Simulation summary

formula, space group, case, functional, remark, result
TiMoSi3C5, P3m1, -, OFR2, -, N(E) within ~0.2 eV of EF 0.317 states/eV per atom
ZrTi4C4, I4/m, -, r²SCAN, -, N(E) within ~0.2 eV of EF 0.277 states/eV per atom
TiWCrC3, P3m1, -, optB88-vdW, -, N(E) within ~0.2 eV of EF 0.459 states/eV per atom; spin polarisation in the vicinity of the Fermi level 21.34 %; highest spin moment of any atom 1.895 μ_B
V4InAlC2, P-6m2, at 9 GPa, r²SCAN, -, N(E) within ~0.2 eV of EF 0.583 states/eV per atom
AlAg2BaSe4, I-42m, -, r²SCAN, -, N(E) within ~0.2 eV of EF 0.376 states/eV per atom
Sn2TaS3Se3, P3m1, -, rev-vdW-DF2, -, N(E) within ~0.2 eV of EF 0.286 states/eV per atom
V2ZnCu, P4mm, -, rev-vdW-DF2, -, N(E) within ~0.2 eV of EF 0.991 states/eV per atom; mean Fermi velocity ⟨vF⟩ 3.245 10⁵ m/s
Ga5As2Bi3, I-4m2, on the lattice of Ga5As2Sb3, rSCAN, -, N(E) within ~0.2 eV of EF 0.028 states/eV per atom
In2Cu2ZrY, P-6m2, -, optB88-vdW, -, N(E) within ~0.2 eV of EF 0.837 states/eV per atom
SnNi6Ta, P4/mmm, on the lattice of TaPt6Sn, HSE06, -, N(E) within ~0.2 eV of EF 0.535 states/eV per atom
ordered Hg0.6Cd0.4S, R3m, -, rev-vdW-DF2, -, N(E) within ~0.2 eV of EF 0.050 states/eV per atom
TiHfCSb, P-6m2, -, r2SCAN-L, -, N(E) within ~0.2 eV of EF 0.574 states/eV per atom
VWTiC3, P3m1, +1% biaxial strain in the (10-10) plane, TPSS, -, N(E) within ~0.2 eV of EF 0.490 states/eV per atom
InPtMg, -, "(100)-oriented film, about 14 Å thick, with Al for the outermost In", HSE06, -, N(E) within ~0.2 eV of EF 0.198 states/eV per atom
Li4Zn3, P6/mmm, -, SCAN, -, N(E) within ~0.2 eV of EF 0.317 states/eV per atom
Cu3Ni2, Immm, -1% biaxial strain in the (100) plane, AM05, -, N(E) within ~0.2 eV of EF 1.005 states/eV per atom; highest spin moment of any atom 0.045 μ_B
GaPtLaMg2, I4mm, -, PBEsol, -, N(E) within ~0.2 eV of EF 0.604 states/eV per atom; free-carrier plasma energy averaged over all directions 4.912 eV; basal-plane Drude plasma energy ħω_p 5.282 eV; c-axis Drude plasma frequency 4.071 eV; direction-averaged ρλ 12.19 10⁻¹⁶ Ω m²; ρλ perpendicular to the c-axis 10.36 10⁻¹⁶ Ω m²
shandite-type Pb2Rh3S2, -, -1.6% biaxial strain in the (0001) plane, PBEsol, -, N(E) within ~0.2 eV of EF 0.484 states/eV per atom; strain energy per atom 6.652 meV per atom; mean in-plane stress σ∥ (positive = tensile) -3.728 GPa
GeSi5C2, Pmm2, +3.6% uniaxial strain along [100], mBEEF, -, N(E) within ~0.2 eV of EF 0.025 states/eV per atom; strain energy per atom 13.86 meV per atom; uniaxial stress σ (positive in tension) 8.194 GPa
ReRb3H6, Fm-3m, -, r²SCAN, -, N(E) within ~0.2 eV of EF 0.611 states/eV per atom; spin polarisation in the vicinity of the Fermi level -100 %; highest spin moment of any atom 1.926 μ_B
AgAuCaBa, F-43m, -, LDA, -, N(E) within ~0.2 eV of EF 0.631 states/eV per atom; mean Fermi velocity ⟨vF⟩ 5.274 10⁵ m/s
InCuAu3, Pmmn, "(100) surface plane, 8.3 Å film", HSE06, doubtful, N(E) within ~0.2 eV of EF 0.271 states/eV per atom
V3Ti3C4, P3m1, -, HSE06, -, N(E) within ~0.2 eV of EF 0.293 states/eV per atom; spin polarisation in the vicinity of the Fermi level 15.31 %; highest spin moment of any atom 0.949 μ_B
GaHgRhIr, F-43m, -, HSE06, -, N(E) within ~0.2 eV of EF 0.265 states/eV per atom; mean Fermi velocity ⟨vF⟩ 8.373 10⁵ m/s; G_VRH 41.87 GPa; E_Hill 117.6 GPa; elastic stiffness constant C11 263.3 GPa; elastic stiffness constant C12 176.1 GPa